DFT results

r2SCAN meta-GGA run on sodium calcium lead oxide (Na2Ca3PbO6) (space group C2/m) finished: nearest neighbours (Pb–O) = 2.22 Å, nearest neighbours (Ca–O) = 2.31 Å, nearest neighbours (Na–O) = 2.43 Å
r2SCAN meta-GGA run on calcium lead molybdenum oxide (CaPbMo2O8) (space group P-3m1) finished: nearest neighbours (Mo–O) = 1.73 Å, nearest neighbours (Ca–O) = 2.33 Å, nearest neighbours (Pb–O) = 2.61 Å
r2SCAN meta-GGA run on MnNiIr2 intermetallic (space group I4/mmm) finished: nearest neighbours (Mn–Ir) = 2.62 Å, nearest neighbours (Ni–Ir) = 2.62 Å
r2SCAN+U run on chromium tungsten oxide (CrWO3) (space group P2_1/c) finished: nearest neighbours (Cr–O) = 1.91 Å, nearest neighbours (W–O) = 2.04 Å
r2SCAN meta-GGA run on Ni12Zn3Al intermetallic (space group P4/mmm) finished: nearest neighbours (Ni–Al) = 2.49 Å, nearest neighbours (Ni–Ni) = 2.49 Å, nearest neighbours (Ni–Zn) = 2.50 Å
r2SCAN meta-GGA run on Mg2ZrZn intermetallic (space group Pmma) finished: nearest neighbours (Mg–Zn) = 2.75 Å, nearest neighbours (Mg–Mg) = 2.93 Å, nearest neighbours (Zr–Zn) = 2.94 Å
r2SCAN+rVV10 run on ScKTeSe (space group R3m) finished: nearest neighbours (Sc–Se) = 2.76 Å, nearest neighbours (Sc–Te) = 2.92 Å, nearest neighbours (K–Se) = 3.26 Å
r2SCAN meta-GGA run on Mn4Pd7Pt intermetallic (space group P-1) finished: nearest neighbours (Mn–Pd) = 2.64 Å, nearest neighbours (Mn–Pt) = 2.74 Å
r2SCAN+rVV10 run on C16H11Cl2NO4 (space group P-1) finished: nearest neighbours (C–H) = 1.08 Å, nearest neighbours (C–O) = 1.21 Å, nearest neighbours (C–N) = 1.27 Å, nearest neighbours (C–C) = 1.38 Å, nearest neighbours (C–Cl) = 1.73 Å
r2SCAN meta-GGA run on tantalum manganese boride (TaMnB3) (space group Cmcm) finished: nearest neighbours (B–B) = 1.77 Å, nearest neighbours (Mn–B) = 2.14 Å, nearest neighbours (Ta–B) = 2.38 Å
r2SCAN meta-GGA run on Ce2PuS6 (space group Immm) finished: nearest neighbours (Pu–S) = 2.80 Å, nearest neighbours (Ce–S) = 2.84 Å
r2SCAN meta-GGA run on NbPt2Be intermetallic (space group P4/mmm) finished: nearest neighbours (Pt–Be) = 2.45 Å, nearest neighbours (Nb–Nb) = 2.79 Å